DFT results

crystal & symmetry & theory & remark & result \\
\hline
hexagonal Hf3Pt2FeAl3 & P-62m & DFT-LDA & doubtful: it includes the strain energy of another functional's geometry & E_f -0.84 eV/atom \\
kosmochlor (NaCrSi2O6) & - & r2SCAN+D3 & - & elastic constant C33 308 GPa; elastic constant C44 76.0 GPa; elastic constant C66 105 GPa \\
tetragonal Ti4Ir5Ga & P4/mmm & r2SCAN meta-GGA & - & single-crystal elastic constant C11 426 GPa; single-crystal elastic constant C12 129 GPa; single-crystal elastic constant C13 184 GPa; single-crystal elastic constant C33 356 GPa; single-crystal elastic constant C44 93.0 GPa; single-crystal elastic constant C66 76.6 GPa \\
orthorhombic YRhAl2 & Cmcm & r2SCAN meta-GGA & - & unscreened free-electron (Drude) plasma energy 4.23 eV; lowest bare plasma energy over all polarisations 3.68 eV; first (lowest) plasmon energy 15.00 eV; plasmonic quality factor −ε_1/ε_2 at 633 nm 0.23; opaque-surface solar absorptance α_sol 42 %; fraction of daylight transmitted by a 10-nm-thick film 32 % \\